Task: estimate the DFT (r2SCAN) result for rhombohedral VO (space group R$\bar{3}$m, no. 166) (initially R$\bar{3}$m) (remark: doubtful).
Answer: lattice parameter c 8.629 angstrom

Task: estimate the DFT (r2SCAN) result for orthorhombic Sc$_{3}$PdGa$_{2}$AlGe$_{2}$ (space group Amm2, no. 38).
Answer: 400–700 nm absorption cross section per volume of a sphere in water in the small-particle limit 11 μm²/μm³ and 700–1350 nm absorption cross section per volume of a sphere in water in the small-particle limit 4.4 μm²/μm³